DFT results

Crystal & Symmetry & Method & Magnon bandwidth [meV] \\
\hline
V2W & P-3m1 & DFT (r2SCAN) & 103 \\
MgRu2Sn & Fm-3m & DFT (r2SCAN) & 237 \\
ZrTaRu2 & Fm-3m & DFT (r2SCAN) & 296 \\
Ti5NbSb2 & P-4m2 & DFT (r2SCAN) & 344 \\